Calculated properties

Task: estimate the r²SCAN+rVV10 result for Ag3TaTe4 (space group P-43m) (at 300 K).
Answer: frequency below which heat is carried (50%) 18 cm-1 and frequency below which heat is carried (90%) 36 cm-1

Q: What does r²SCAN+U give for CoBO3 (space group R-3c) (at 300 K)?
A: The frequency below which heat is carried (50%) is 146 cm-1 and the frequency below which heat is carried (90%) is 317 cm-1.

Q: What does DFT (r2SCAN) give for palladium diphosphide (space group Pa-3) (at 600 K)?
A: The frequency below which heat is carried (50%) is 97 cm-1 and the frequency below which heat is carried (90%) is 166 cm-1.

Q: What does DFT (r2SCAN) give for Cu2Al2TeSe3 (space group C2) (at 300 K)?
A: The frequency below which heat is carried (50%) is 29 cm-1 and the frequency below which heat is carried (90%) is 66 cm-1.

Q: What does DFT (r2SCAN) give for Gd2HfO5 (space group C2/c) (at 600 K)?
A: The frequency below which heat is carried (50%) is 67 cm-1 and the frequency below which heat is carried (90%) is 337 cm-1.

Task: estimate the r²SCAN+rVV10 result for ordered Hg0.5Zn0.5Te (space group Cm) (at 300 K).
Answer: frequency below which heat is carried (50%) 23 cm-1 and frequency below which heat is carried (90%) 75 cm-1

Q: What does r²SCAN+rVV10 give for ZnIn2Se4 (space group I-4) (at 600 K)?
A: The frequency below which heat is carried (50%) is 34 cm-1 and the frequency below which heat is carried (90%) is 65 cm-1.

Task: estimate the DFT (r2SCAN) result for defect stannite zinc gallium selenide (at 600 K).
Answer: frequency below which heat is carried (50%) 42 cm-1 and frequency below which heat is carried (90%) 87 cm-1

Q: What does DFT (r2SCAN) give for Ga(SO4)F (space group C2/c) (at 600 K)?
A: The frequency below which heat is carried (50%) is 72 cm-1 and the frequency below which heat is carried (90%) is 322 cm-1.

Task: estimate the r²SCAN+U result for CuZnCoF6 (space group C2/c) (at 300 K).
Answer: frequency below which heat is carried (50%) 63 cm-1 and frequency below which heat is carried (90%) 185 cm-1

Task: estimate the DFT (r2SCAN) result for ordered Ba1.5Sr0.5MgSi2O7 (space group Cm) (at 300 K).
Answer: frequency below which heat is carried (50%) 52 cm-1 and frequency below which heat is carried (90%) 335 cm-1

Task: estimate the DFT (r2SCAN) result for K2PtS2 (space group Immm) (at 600 K).
Answer: frequency below which heat is carried (50%) 58 cm-1 and frequency below which heat is carried (90%) 130 cm-1

Q: What does DFT (r2SCAN) give for BaGe(AsO4)2 (space group C2/m) (at 300 K)?
A: The frequency below which heat is carried (50%) is 68 cm-1 and the frequency below which heat is carried (90%) is 322 cm-1.

Q: What does DFT (r2SCAN) give for Ag3Sn2Si3P6 (space group I-43m) (at 600 K)?
A: The frequency below which heat is carried (50%) is 40 cm-1 and the frequency below which heat is carried (90%) is 289 cm-1.

Task: estimate the DFT (r2SCAN) result for Ca2BiInO6 (space group P2_1/c) (at 300 K).
Answer: frequency below which heat is carried (50%) 52 cm-1 and frequency below which heat is carried (90%) 250 cm-1

Task: estimate the DFT (r2SCAN) result for Sc3GaO6 (space group R-3) (at 600 K).
Answer: frequency below which heat is carried (50%) 88 cm-1 and frequency below which heat is carried (90%) 234 cm-1

Task: estimate the DFT (r2SCAN) result for MgZn2O3 (space group Cc) (at 300 K).
Answer: frequency below which heat is carried (50%) 68 cm-1 and frequency below which heat is carried (90%) 122 cm-1

Task: estimate the DFT (r2SCAN) result for Mg2ZrO4 (space group C2/m) (at 300 K).
Answer: frequency below which heat is carried (50%) 70 cm-1 and frequency below which heat is carried (90%) 260 cm-1

Q: What does DFT (r2SCAN) give for CaAl2Sb2O7 (space group R32) (at 600 K)?
A: The frequency below which heat is carried (50%) is 49 cm-1 and the frequency below which heat is carried (90%) is 154 cm-1.